| Compound | Symmetry | Case | Method | Result |
|---|---|---|---|---|
| GeO₂ | P4₁2₁2 | - | the Bethe-Salpeter equation (on r²SCAN's bands) | total oscillator strength f_tot of the first bright exciton 2.44 per nm³; E(S1) − E(T1) 272.8 meV; polarization-maximized oscillator strength of the lowest bright excitonic transition 3.7 per nm³; Eb^BSE (lowest singlet exciton) 0.762 eV; energy separation from S1 to the first bright excitonic state 470 meV; energy of the first non-dark singlet exciton relative to the lowest singlet 470 meV |
| Ga3P2As | Imm2 | (010) surface, 5.8 Å film | DFT (PBEsol) | surface ionisation energy 5.1 eV |